Calculated properties

## Au3Cu2 (space group Immm)
r2SCAN results
bulk modulus: 153 GPa

## Ag2CdGeS4 (space group No. 121)
r2SCAN results
bulk modulus: 62 GPa

## Ca2Ir2Sn (space group No. 15)
PBEsol results
bulk modulus: 87 GPa

## Ti2PdZn8 (space group No. 12)
r2SCAN results
bulk modulus: 113 GPa

## TiCrGe (space group No. 189)
PBEsol results
bulk modulus: 167 GPa

## Ba3Ga2Al4 (space group No. 12)
r2SCAN results
bulk modulus: 38 GPa

## Nb2WMo8 (space group No. 12)
r2SCAN results
bulk modulus: 258 GPa

## HgCd6Te7 (space group No. 146)
r2SCAN+rVV10 results
bulk modulus: 43 GPa

## NaAgF6 (space group No. 148)
r2SCAN results
bulk modulus: 19 GPa

## Nd8CoGa3 (space group No. 186)
r2SCAN results
bulk modulus: 46 GPa

## Ni9Zn2Al (space group No. 123)
r2SCAN results
bulk modulus: 196 GPa

## AgSbSe3 (space group No. 63)
PBEsol results
bulk modulus: 58 GPa

## SrZn2O3 (space group Immm)
r2SCAN+rVV10 results
bulk modulus: 138 GPa

## NiHg (space group No. 221)
r2SCAN results
bulk modulus: 142 GPa

## Dy3NiGaSe7 (space group No. 173)
r2SCAN results
bulk modulus: 58 GPa

## Pt2CuGa (space group No. 65)
r2SCAN results
bulk modulus: 212 GPa